DFT results

* Al$_{4}$AuNi$_{5}$ [P4/mmm]: r2SCAN bulk modulus K 179 GPa